Task: estimate the HSE06+D3 result for baddeleyite TiO2.
Answer: total spin moment per formula unit 0.00 μB

Q: What does r2SCAN+U give for MgMn4O8 in P-1?
A: The total spin moment per formula unit is 0.00 μB.

Task: estimate the r2SCAN result for TbNiAl in P-62m (remark: 4f moments left out).
Answer: total spin moment per formula unit 0.00 μB

Q: What does PBE give for Mg2Ir5B2P in P4/mbm?
A: The total spin moment per formula unit is 0.00 μB.

Task: estimate the r2SCAN result for Ti2VW in Fm-3m.
Answer: total spin moment per formula unit 3.0 μB

Task: estimate the r2SCAN result for HfTa2P in I-4.
Answer: total spin moment per formula unit 0.00 μB

Task: estimate the r2SCAN result for Ba3CuPtO6 in C2/c.
Answer: total spin moment per formula unit 0.00 μB

Task: estimate the r2SCAN+SOC result for RhCu in P4/mmm (remark: another spin order may be lower).
Answer: total spin moment per formula unit 0.98 μB

Q: What does LDA give for Fe2Ga2S5 in P-3m1 (remark: not the ground state)?
A: The total spin moment per formula unit is 6.82 μB.

Task: estimate the PBE result for Na6MnSi3P in P6_3mc.
Answer: total spin moment per formula unit 0.00 μB

Q: What does r2SCAN give for CoSn2 in C2/m?
A: The total spin moment per formula unit is 0.65 μB.

Q: What does r2SCAN+rVV10 give for Na3LaPu2Se6 in C2/m?
A: The total spin moment per formula unit is 10.00 μB.

Q: What does r2SCAN give for Pr3NiGa in Pmc21 (remark: 4f moments left out)?
A: The total spin moment per formula unit is 0.00 μB.

Q: What does r2SCAN+rVV10 give for alpha-Cs2CdI4?
A: The total spin moment per formula unit is 0.00 μB.

Task: estimate the r2SCAN result for Li2CuAuO4 in P4_2/mnm.
Answer: total spin moment per formula unit 0.00 μB

Q: What does HSE06 give for ZnRh4O8 in Imm2 (remark: the magnetic order is undecided)?
A: The total spin moment per formula unit is 2.00 μB.

Task: estimate the r2SCAN+rVV10 result for CdSc2Se4 in Fd-3m.
Answer: total spin moment per formula unit 0.00 μB

Task: estimate the r2SCAN+U result for Li2VF6 in P4_2/mnm.
Answer: total spin moment per formula unit 1.00 μB

Q: What does r2SCAN give for ZrGe7 in Imma?
A: The total spin moment per formula unit is 0.00 μB.

Q: What does HSEsol give for Pt3Ir2PdNi6 in Pmm2 (remark: another spin order may be lower)?
A: The total spin moment per formula unit is 7.83 μB.

Q: What does r2SCAN give for Ba3CoN3 in P6_3/m?
A: The total spin moment per formula unit is 0.00 μB.

Q: What does r2SCAN give for Sc3Ni8Ag in R3m?
A: The total spin moment per formula unit is 0.47 μB.

Task: estimate the r2SCAN result for Co3Ni2Be4P in P4mm (remark: the magnetic order is undecided).
Answer: total spin moment per formula unit 0.13 μB

Q: What does r2SCAN give for LaYCu4 in C2/m?
A: The total spin moment per formula unit is 0.00 μB.

Task: estimate the optB86b-vdW result for CsSnP in P6_3mc.
Answer: total spin moment per formula unit 0.00 μB

Q: What does r2SCAN give for Na3Sc2USe6 in C2/m?
A: The total spin moment per formula unit is 3.0 μB.

Q: What does r2SCAN give for half-Heusler TaIrGe?
A: The total spin moment per formula unit is 0.00 μB.

Task: estimate the r2SCAN+rVV10 result for Mg3Sb2As4 in R-3m.
Answer: total spin moment per formula unit 0.00 μB

Task: estimate the HSE06 result for Ca3Al2O6 in R-3m.
Answer: total spin moment per formula unit 0.00 μB

Task: estimate the r2SCAN result for VNiPt2 in I4/mmm.
Answer: total spin moment per formula unit 0.00 μB

Task: estimate the r2SCAN+rVV10 result for TiNiGe half-Heusler.
Answer: total spin moment per formula unit 0.00 μB

Q: What does HSE06 give for Nb2VAu9 in P-3m1 (remark: another spin order may be lower)?
A: The total spin moment per formula unit is 9.37 μB.